Computed values

- trigonal BaMgO<sub>2</sub> (P3<sub>1</sub>21, no. 152): DFT-r2SCAN clamped-ion dielectric permittivity ε(∞) 3.40, phonon contribution to the static permittivity 8.77, refr. index 1.84, linear birefringence 0.021, reflectivity below the band gap 0.088, electronic polarizability α<sub>e</sub> 7.21 Å³ per formula unit
- rhombohedral SrCaS<sub>2</sub> (R-3m, no. 166): DFT-HSE06 clamped-ion dielectric permittivity ε(∞) 4.35, refr. index 2.09, linear birefringence 0.002, reflectivity below the band gap 0.124, electronic polarizability α<sub>e</sub> 12.6 Å³ per formula unit
- orthorhombic SrAlB<sub>3</sub>O<sub>7</sub> (Cmme, no. 67): DFT-r2SCAN clamped-ion dielectric permittivity ε(∞) 3.01, phonon contribution to the static permittivity 5.88, refr. index 1.74, linear birefringence 0.011, reflectivity below the band gap 0.072, electronic polarizability α<sub>e</sub> 10.1 Å³ per formula unit
- orthorhombic RbGaH<sub>2</sub> (Pnma, no. 62): DFT-r2SCAN clamped-ion dielectric permittivity ε(∞) 4.76, phonon contribution to the static permittivity 3.02, refr. index 2.18, linear birefringence 0.897, reflectivity below the band gap 0.138, electronic polarizability α<sub>e</sub> 10.5 Å³ per formula unit